Simulation summary

When schneiderhöhnite (Fe4As5O13) is calculated with r2SCAN+U, the unit cell volume is 603.2 Å³ and the number of formula units Z is 2.
When KGeP [P63mc] is calculated with PET-MAD-S 1.6 (machine-learned potential), the unit cell volume (6 atoms) is 151.0 Å³.
We ran DFT-LDA on alpha-platinum(IV) oxide [P-3m1] and found that its unit cell volume is 33.24 Å³ and its number of formula units Z is 1.
We ran GGA-PBEsol on Ti3B2C2 [R-3m] and found that its unit cell volume (hexagonal axes) is 194.5 Å³ and its number of formula units Z is 3.
When RbHgRhCl6 [P312] is calculated with r2SCAN+rVV10, the unit cell volume is 263.8 Å³, the number of formula units Z is 1 and the volume per atom is 29.31 Å³.
When NaTiO(AsO4) [P21/c] is calculated with r2SCAN+rVV10, the unit cell volume (32 atoms) is 379.8 Å³ and the volume per atom is 11.87 Å³.
We ran PET-OMAD-S (machine-learned potential) on CoIn3 [P42/mnm] and found that its unit cell volume is 321.2 Å³ and its number of formula units Z is 4.
We ran HSE on SrOs2O6 [P-31m] and found that its unit cell volume (9 atoms) is 124.7 Å³.
We ran GFN1-xTB (tight binding) on Ga3Al2PAs4 [R3m] and found that its unit cell volume (hexagonal axes) is 682.0 Å³ and its number of formula units Z is 3.
We ran r²SCAN on MgZnSSe [R3m] and found that its unit cell volume (hexagonal axes) is 272.4 Å³ and its number of formula units Z is 3.
We ran HSE06+D3 on BPS4 (boron thiophosphate) [I222] and found that its unit cell volume (12 atoms) is 251.3 Å³.
When Zr2Zn2Al [I4/mmm] is calculated with r²SCAN, the unit cell volume (Z = 2) is 177.3 Å³ and the volume per atom is 17.73 Å³.